Computed values

Compound & Symmetry & Case & Theory & Remark & ZPL (e⁻ capture at q = 0) [eV] & Franck–Condon shift for electron capture at charge 0 [eV] & Average phonon energy ⟨ħω⟩ for electron trapping at a defect of charge 0 [meV] & Huang–Rhys factor S (lower bound, electron capture, q = 0) & Classical barrier for electron capture by multiphonon emission at a center of charge 0 [eV] & Peak photon energy emitted if electron capture by the 0 charge state is radiative [eV] \\
\hline
wadeite (K2O9Si3Zr) & - & N_O defect, 6h site at (0.48, 0.39, 0.25) & r2SCAN with HSE06 band edges & further charges may be stable & 3.93 & 1.39 & 89 & 15.7 & 1.15 & 2.53 \\
CaF2 & Fm-3m & Na_Ca defect & r2SCAN with HSE06 band edges & further charges may be stable & 6.84 & 2.95 & 51 & 57.8 & 1.29 & 3.89 \\